First-principles data

LaBa3As2 (space group Immm, no. 71) | MACE-MPA-0 (machine-learned potential) | cell volume (Z = 2) 430.3 Å³
Mn2RhBa3O9 (space group R3m, no. 160) | PET-OMat-S (machine-learned potential) | conventional cell volume (hexagonal axes) 627.0 Å³ | number of formula units Z 3 | volume per atom 13.93 Å³
MgTiGe3O9 (space group R-3) | r²SCAN | unit cell volume (hexagonal axes, 84 atoms) 808.1 Å³
IrCo3 (space group Imm2) | SevenNet-0 (machine-learned potential) | cell volume (Z = 2) 92.88 Å³
As3F13 (space group P1, no. 1) | r2SCAN+D4 | unit cell volume (16 atoms) 233.3 Å³ | volume per atom 14.58 Å³
ZnSrO2 (space group R-3m, no. 166) | LDA | unit cell volume (hexagonal axes) 213.8 Å³ | number of formula units Z 3
HfSeS4 (space group P2/m) | PET-OMAD-S+D3(BJ) (machine-learned potential) | cell volume V (6 atoms) 119.8 Å³ | volume per atom 19.96 Å³
SrRb2I2Cl2 (space group I4/mmm, no. 139) | r2SCAN+rVV10 | volume of the unit cell 573.2 Å³ | number of formula units Z 2
PdNi3Pt4Fe4 (space group P1, no. 1) | PBE | unit cell volume 161.3 Å³ | number of atoms in the cell 12
hcp Sc | r2SCAN+rVV10 | unit cell volume 49.46 Å³ | number of atoms in the cell 2
CdB2GeO6 (space group R-3, no. 148) | r²SCAN | unit cell volume (hexagonal axes, 30 atoms) 290.8 Å³
SnP3 (space group R-3m) | PET-OMAD-S (machine-learned potential) | unit cell volume (hexagonal axes) 486.3 Å³ | number of formula units Z 6
baryte (BaSO4) | r²SCAN | cell volume 348.5 Å³ | number of formula units Z 4
CuAgBr2 (space group R3m, no. 160) | PBE | volume of the unit cell (hexagonal axes) 326.3 Å³ | number of formula units Z 3
PbGe3Te8 (space group P422) | PET-MAD-S 1.6 (machine-learned potential) | conventional cell volume (12 atoms) 354.5 Å³
Y2SiSe (space group I41/amd, no. 141) | LDA | unit-cell volume (16 atoms) 366.1 Å³